Computed values

compound; space group; method; result
AgBiF6Ni; #163; r2SCAN+U; "mean Ag Bader volume 20.6 Å³; mean Bi Bader volume 18.4 Å³; mean Ni Bader volume 8.9 Å³; mean F Bader volume 14.7 Å³"
AlLa12Ni5; #71; r²SCAN; "mean La Bader volume 29.5 Å³; mean Ni Bader volume 23.9 Å³; mean Al Bader volume 42.1 Å³"
InMnScSe3; #63; r2SCAN+rVV10; "mean Mn Bader volume 13.2 Å³; mean Sc Bader volume 10.8 Å³; mean In Bader volume 27.0 Å³; mean Se Bader volume 31.2 Å³"
Ba2HfO6Sn; #225; r²SCAN; "mean Ba Bader volume 21.9 Å³; mean Hf Bader volume 9.7 Å³; mean Sn Bader volume 9.6 Å³; mean O Bader volume 13.3 Å³"